Simulation summary

Within optB88-vdW, ZrNbN2 [P4/mmm] is found to have a lowest optical-branch frequency at the BZ center (negative for an imaginary mode) of 153.0 cm⁻¹.
Within SevenNet-0 (machine-learned potential), PtTa3N [Pm-3m, no. 221] (same cell size and shape as V3PtN) is found to have a lowest optical-branch frequency at the BZ center (negative for an imaginary mode) of -52.80 cm⁻¹.
Within r2SCAN meta-GGA, ordered Ga0.6In0.4Bi [I-4m2, no. 119] ((100) plane strained biaxially by +2.4%, remaining dimensions unchanged) is found to have a lowest optical-branch frequency at the BZ center (negative for an imaginary mode) of 27.36 cm⁻¹.
Within DFT (PBEsol), Al5AgPd4 [P4/mmm, no. 123] is found to have a lowest optical-branch frequency at the BZ center (negative for an imaginary mode) of 61.53 cm⁻¹, a phonon-limited in-plane resistivity ρab at 300 K of 8.720 micro-ohm cm, a phonon-induced electrical resistivity in the c direction at 300 K of 10.79 micro-ohm cm, an electron-phonon coupling parameter of 0.420 and a mean free path le of conduction electrons at 300 K of 13.22 nm.
Within PET-OMat-S+D3(BJ) (machine-learned potential), Hg4CdMg2S7 [R3m, no. 160] is found to have a lowest optical-branch frequency at the BZ center (negative for an imaginary mode) of 16.80 cm⁻¹.
CuKCs2F6 [Fm-3m, no. 225] (biaxially strained by -1.6% in the (111) plane) was studied in DFT (PBEsol), where its lowest optical-branch frequency at the BZ center (negative for an imaginary mode) equals 61.71 cm⁻¹.
Within DFT (PBEsol), Ni2Cu2Al [I4/mmm] is found to have a lowest optical-branch frequency at the BZ center (negative for an imaginary mode) of 164.6 cm⁻¹.
GaRhFeZr [F-43m, no. 216] (under 9 GPa) was studied in r2SCAN meta-GGA, where its lowest optical-branch frequency at the BZ center (negative for an imaginary mode) equals 207.9 cm⁻¹.
Within r2SCAN meta-GGA, Na2SnGeBr6 [R3] is found to have a lowest optical-branch frequency at the BZ center (negative for an imaginary mode) of -68.22 cm⁻¹ and a directionally averaged long-wavelength refractive index of 2.191.
Within BEEF-vdW, SnCdCu2Se3Te [Cm, no. 8] (biaxially strained by -1.5% in the (010) plane) is found to have a lowest optical-branch frequency at the BZ center (negative for an imaginary mode) of 39.87 cm⁻¹.
Mg2ScAl [P4/mmm] was studied in DFT-LDA, where its lowest optical-branch frequency at the BZ center (negative for an imaginary mode) equals 198.5 cm⁻¹.
NaRb2P [P63/mmc, no. 194] ((0001) plane strained biaxially by +1.5%, remaining dimensions unchanged) was studied in PET-OMAD-S (machine-learned potential), where its lowest optical-branch frequency at the BZ center (negative for an imaginary mode) equals 52.63 cm⁻¹.
Within PET-OMAD-S (machine-learned potential), Ba2Sr2Zn4Si3Ge [I4mm] is found to have a lowest optical-branch frequency at the BZ center (negative for an imaginary mode) of 58.67 cm⁻¹.
BiTlTe2 [R3m, no. 160] was studied in HSE06 hybrid DFT, where its lowest optical-branch frequency at the BZ center (negative for an imaginary mode) equals 36.36 cm⁻¹.
GaCu2BS4 [I-4, no. 82] (+4.5% strain applied along the [100] axis) was studied in LC-ωPBE, where its lowest optical-branch frequency at the BZ center (negative for an imaginary mode) equals 84.31 cm⁻¹.
Within r2SCAN meta-GGA, RbBiOTe [R3m] is found to have a lowest optical-branch frequency at the BZ center (negative for an imaginary mode) of -54.83 cm⁻¹ and a directionally averaged long-wavelength refractive index of 2.958.